r2SCAN meta-GGA run on orthorhombic Al₂O₄Pb (space group Ama2) finished: formation energy = -2.71 eV/atom
HSE06 hybrid DFT run on 2H-CuInO₂ finished: calculated smallest direct gap = 2.650 eV
r2SCAN meta-GGA run on orthorhombic GeHf₂Ir (space group Pmc2₁) finished: spin polarisation of the current, negative for the minority spin = 0.0 %
GGA-PBEsol run on tetragonal Hf₂N₄TaZr (space group I4̄m2) finished: density = 12.66 g/cm³, mean distance to the nearest neighbour = 2.231 Å, lattice constant a = 4.480 Å, lattice constant c = 8.958 Å, mean distance from the Ta site to its 6 nearest neighbours = 2.240 Å
r2SCAN meta-GGA run on ceria (CeO₂), -2% biaxial strain in the (001) plane finished: density = 7.324 g/cm³, mean distance to the nearest neighbour = 2.332 Å, shortest distance from O to its first shell of neighbours = 2.332 Å, longest distance from O to its first shell of neighbours = 2.332 Å, strain normal to the (001) plane = 1.234 %; vs measured: unstrained CeO2 (Fm-3m): density 7.22 g/cm³
r2SCAN meta-GGA run on RbCdTl2P3 (space group P42/mmc) finished: density = 5.65 g/cm³, energy above competing phases = 181 meV/atom, cohesive energy = 2.42 eV/atom, states at Fermi level = 0.00 per eV per atom
r2SCAN meta-GGA run on orthorhombic Ba₅PtTl₂ (space group Fmmm) finished: calculated band gap = 0.00 eV
GGA-PBE run on wurtzite CdTe (space group P6₃mc) (remark: doubtful) finished: static dielectric constant = 12.5; vs measured: CdTe (F-43m): static permittivity 10.4 (single crystal, 293 K, polished on pitch, infrared reflectivity)
WC run on tetragonal InN₃Sc₂ (space group I4/mmm) finished: calculated band gap = 0.49 eV
r2SCAN meta-GGA run on hexagonal BNaPt₃ (space group P6/mmm) finished: formation energy = -0.51 eV/atom
r2SCAN meta-GGA run on BSb (space group F-43m) finished: volume = 18.1 Å³/atom
GGA-PBEsol run on CuSbS2 (space group Pnma), (100) surface, 15.0 Å film finished: surface ionization energy = 5.11 eV; vs measured: CuSbS2 (Pnma): surface ionisation energy 4.98 eV (surface cleaned in vacuo, no thermal treatment, Sb- and S-rich surface, XPS)
PET-OMat-S (machine-learned potential) run on rock-salt NZr (space group Fm3̄m), C-on-N substitution (C_N), 1 in 16 finished: substitution energy = 1.47 eV
a learned potential, quasi-harmonic to first order, on a structure that the potential relaxed and DFT didn't run on beta-BaCu₄S₃ finished: mean linear thermal expansion at 300 K by a learned potential = 17.1 10⁻⁶/K, mean Grüneisen parameter at 300 K by a learned potential = 1.43, thermal pressure coefficient at 300 K by a learned potential = 3.10 MPa/K, thermal expansion along a at 300 K by a learned potential = 14.9 10⁻⁶/K, thermal expansion along b at 300 K by a learned potential = 9.1 10⁻⁶/K, thermal expansion along c at 300 K by a learned potential = 27.2 10⁻⁶/K
GGA-PBEsol run on tetragonal HfNi₂Sn₂Zr (space group P4̄m2) finished: volume = 18.5 Å³/atom
r²SCAN linear response, mean field run on chalcopyrite AgFeSe₂, transition: Néel finished: mean-field Néel temperature by linear response = 1136 K